MACE-MPA-0 (machine-learned potential) predicts that orthorhombic Sr2Pd2SiGe5 (Amm2, #38) has a volume of the conventional unit cell of 418.1 Å³ and a number of formula units Z of 2.
DFT-r2SCAN gives SrCa2Zn2 (Cmmm) a volume of the conventional unit cell (10 atoms) of 317.6 Å³.